Simulation summary

CaAg2GaAl [Imm2] by DFT-r2SCAN -> energy above hull 76 meV/atom, cohesive energy 3.12 eV/atom, states at Fermi level 0.51 per eV per atom, unenhanced Sommerfeld coefficient 6.05 mJ/(mol K²), density 5.66 g/cm³
V2IrB2 [Pnnm] by DFT-r2SCAN -> energy above hull 50 meV/atom, cohesive energy 6.52 eV/atom, states at Fermi level 0.50 per eV per atom, unenhanced Sommerfeld coefficient 5.85 mJ/(mol K²), density 10.37 g/cm³, formation energy with spin-orbit coupling -0.755 eV/atom
Fe2Rh3Ir3 [Pmmm] by DFT-r2SCAN -> energy above hull 31 meV/atom, cohesive energy 5.98 eV/atom, states at Fermi level 0.85 per eV per atom, unenhanced Sommerfeld coefficient 16.08 mJ/(mol K²), density 15.22 g/cm³, formation energy with spin-orbit coupling -0.105 eV/atom
HoNi4B [P6/mmm] by DFT-r2SCAN -> energy above hull 0.0 meV/atom, states at Fermi level 0.37 per eV per atom, unenhanced Sommerfeld coefficient 5.22 mJ/(mol K²), density 9.47 g/cm³
ScAgSn [F-43m] by DFT-r2SCAN -> energy above hull 21 meV/atom, cohesive energy 3.86 eV/atom, states at Fermi level 0.12 per eV per atom, unenhanced Sommerfeld coefficient 0.87 mJ/(mol K²), density 6.63 g/cm³, formation energy with spin-orbit coupling -0.480 eV/atom
Co2Ni4Pd3 [C2/m] by DFT-r2SCAN -> energy above hull 63 meV/atom, cohesive energy 4.44 eV/atom, states at Fermi level 0.86 per eV per atom, unenhanced Sommerfeld coefficient 18.27 mJ/(mol K²), density 10.17 g/cm³
La6Ga2C [P21/c] by DFT-r2SCAN -> energy above hull 16 meV/atom, cohesive energy 4.49 eV/atom, states at Fermi level 0.86 per eV per atom, unenhanced Sommerfeld coefficient 18.27 mJ/(mol K²), density 6.09 g/cm³
SrNi4Sn6 [I-42m] by DFT-r2SCAN -> energy above hull 95 meV/atom, cohesive energy 3.86 eV/atom, states at Fermi level 0.54 per eV per atom, unenhanced Sommerfeld coefficient 14.0 mJ/(mol K²), density 7.83 g/cm³, formation energy with spin-orbit coupling -0.221 eV/atom
Y2Co3Ga9 [Cmcm] by DFT-r2SCAN -> energy above hull 0.0 meV/atom, cohesive energy 3.88 eV/atom, states at Fermi level 0.35 per eV per atom, unenhanced Sommerfeld coefficient 11.6 mJ/(mol K²), density 7.56 g/cm³
Fe3Co5 [R-3m] by DFT-r2SCAN -> energy above hull 19 meV/atom, cohesive energy 4.85 eV/atom, states at Fermi level 0.74 per eV per atom, unenhanced Sommerfeld coefficient 14.00 mJ/(mol K²), density 8.50 g/cm³
ordered Sr0.5Ca1.5Au [Pmc21] by DFT-r2SCAN -> energy above hull 11 meV/atom, cohesive energy 3.11 eV/atom, states at Fermi level 0.73 per eV per atom, unenhanced Sommerfeld coefficient 5.19 mJ/(mol K²), density 5.53 g/cm³, formation energy with spin-orbit coupling -0.640 eV/atom
Cu4Zn3 [R-3] by DFT-r2SCAN -> energy above hull 9 meV/atom, cohesive energy 2.95 eV/atom, states at Fermi level 0.25 per eV per atom, unenhanced Sommerfeld coefficient 4.20 mJ/(mol K²), density 8.69 g/cm³
Ti4CrFe3 [P4/mmm] by DFT-r2SCAN -> energy above hull 34 meV/atom, cohesive energy 4.66 eV/atom, states at Fermi level 0.50 per eV per atom, unenhanced Sommerfeld coefficient 9.44 mJ/(mol K²), density 6.51 g/cm³
CrMnGaN [P-3m1] by DFT-r2SCAN -> energy above hull 121 meV/atom, cohesive energy 4.01 eV/atom, states at Fermi level 0.46 per eV per atom, unenhanced Sommerfeld coefficient 4.36 mJ/(mol K²), density 6.76 g/cm³
ordered Zr3In0.25Al0.75 [P4/mmm] by DFT-r2SCAN -> energy above hull 1 meV/atom, cohesive energy 5.40 eV/atom, states at Fermi level 0.69 per eV per atom, unenhanced Sommerfeld coefficient 6.48 mJ/(mol K²), density 6.29 g/cm³
RhRuO4 [I41md] by DFT-r2SCAN -> energy above hull 7 meV/atom, cohesive energy 4.95 eV/atom, states at Fermi level 0.41 per eV per atom, unenhanced Sommerfeld coefficient 5.82 mJ/(mol K²), density 7.12 g/cm³
Ag8Ga [I4/mmm] by DFT-r2SCAN -> energy above hull 14 meV/atom, cohesive energy 2.86 eV/atom, states at Fermi level 0.26 per eV per atom, unenhanced Sommerfeld coefficient 5.58 mJ/(mol K²), density 10.04 g/cm³
TaRu2Zn [Fm-3m] by DFT-r2SCAN -> energy above hull 8 meV/atom, cohesive energy 5.90 eV/atom, states at Fermi level 0.83 per eV per atom, unenhanced Sommerfeld coefficient 7.84 mJ/(mol K²), density 12.86 g/cm³, formation energy with spin-orbit coupling -0.403 eV/atom
CuZn3Se4 [P-43m] by DFT-r2SCAN -> energy above hull 49 meV/atom, cohesive energy 2.94 eV/atom, states at Fermi level 0.49 per eV per atom, unenhanced Sommerfeld coefficient 9.28 mJ/(mol K²), density 5.41 g/cm³
CePaTe4 [Imm2] by r2SCAN+rVV10 -> energy above hull 0.0 meV/atom, cohesive energy 4.83 eV/atom, states at Fermi level 0.24 per eV per atom, unenhanced Sommerfeld coefficient 3.42 mJ/(mol K²), density 7.78 g/cm³, formation energy with spin-orbit coupling -1.294 eV/atom
Ti3Mn2Cu [P4/mmm] by DFT-r2SCAN -> energy above hull 21 meV/atom, cohesive energy 4.18 eV/atom, states at Fermi level 0.97 per eV per atom, unenhanced Sommerfeld coefficient 13.80 mJ/(mol K²), density 6.08 g/cm³
Rh5Zn4Al [P4/mmm] by DFT-r2SCAN -> energy above hull 1 meV/atom, cohesive energy 4.28 eV/atom, states at Fermi level 0.38 per eV per atom, unenhanced Sommerfeld coefficient 8.9 mJ/(mol K²), density 10.06 g/cm³
V2Rh5Pt5 [C2/m] by DFT-r2SCAN -> energy above hull 10 meV/atom, cohesive energy 5.78 eV/atom, states at Fermi level 0.88 per eV per atom, unenhanced Sommerfeld coefficient 24.8 mJ/(mol K²), density 15.55 g/cm³, formation energy with spin-orbit coupling -0.364 eV/atom
Nb4RuPt3 [Pmmm] by DFT-r2SCAN -> energy above hull 13 meV/atom, cohesive energy 6.73 eV/atom, states at Fermi level 0.72 per eV per atom, unenhanced Sommerfeld coefficient 13.52 mJ/(mol K²), density 13.7 g/cm³, formation energy with spin-orbit coupling -0.594 eV/atom
Co3Ir [P63/mmc] by DFT-r2SCAN -> energy above hull 16 meV/atom, cohesive energy 5.31 eV/atom, states at Fermi level 0.76 per eV per atom, unenhanced Sommerfeld coefficient 7.16 mJ/(mol K²), density 13 g/cm³, formation energy with spin-orbit coupling 0.014 eV/atom
CaIr2Sn2 [P4/nmm] by DFT-r2SCAN -> energy above hull 29 meV/atom, cohesive energy 5.07 eV/atom, states at Fermi level 0.43 per eV per atom, unenhanced Sommerfeld coefficient 5.05 mJ/(mol K²), density 10.26 g/cm³, formation energy with spin-orbit coupling -0.481 eV/atom
Ba6IrO2 [C2/c] by r2SCAN+rVV10 -> energy above hull 83 meV/atom, cohesive energy 4.24 eV/atom, states at Fermi level 0.46 per eV per atom, unenhanced Sommerfeld coefficient 9.72 mJ/(mol K²), density 4.54 g/cm³, formation energy with spin-orbit coupling -1.262 eV/atom
Mo2B3 [Cmcm] by DFT-r2SCAN -> energy above hull 89 meV/atom, cohesive energy 6.36 eV/atom, states at Fermi level 0.39 per eV per atom, unenhanced Sommerfeld coefficient 4.55 mJ/(mol K²), density 7.97 g/cm³
Ta2FeRh9 [P4/mmm] by DFT-r2SCAN -> energy above hull 11 meV/atom, cohesive energy 6.26 eV/atom, states at Fermi level 0.61 per eV per atom, unenhanced Sommerfeld coefficient 17.2 mJ/(mol K²), density 13.16 g/cm³, formation energy with spin-orbit coupling -0.461 eV/atom
La21Cr8Sn7C12 [R3m] by DFT-r2SCAN -> energy above hull 0.0 meV/atom, cohesive energy 5.20 eV/atom, states at Fermi level 0.18 per eV per atom, unenhanced Sommerfeld coefficient 20.6 mJ/(mol K²), density 6.17 g/cm³, formation energy with spin-orbit coupling -0.523 eV/atom
La2Pt7Ga12 [P-6] by DFT-r2SCAN -> energy above hull 29 meV/atom, cohesive energy 4.70 eV/atom, states at Fermi level 0.23 per eV per atom, unenhanced Sommerfeld coefficient 11.3 mJ/(mol K²), density 11.26 g/cm³, formation energy with spin-orbit coupling -0.796 eV/atom
Pd12PtCu6 [R-3] by DFT-r2SCAN -> energy above hull 19 meV/atom, cohesive energy 4.19 eV/atom, states at Fermi level 1.17 per eV per atom, unenhanced Sommerfeld coefficient 52.2 mJ/(mol K²), density 11.61 g/cm³, formation energy with spin-orbit coupling -0.069 eV/atom